Simulation summary

Compound, Symmetry, Method, Result
ZnHgSe2, P-4m2, PBEsol, unit-cell volume 102.1 Å³; number of formula units Z 1; volume per atom 25.51 Å³
La4Co2Cu, R-3m, WC, unit-cell volume (hexagonal axes) 494.6 Å³; number of atoms in the cell 21
Pd4SiGe3, Pm, LDA, unit-cell volume 122.7 Å³; number of formula units Z 1; volume per atom 15.34 Å³
Sc2RuOs, Fm-3m, r2SCAN, unit-cell volume (16 atoms) 262.2 Å³; volume per atom 16.39 Å³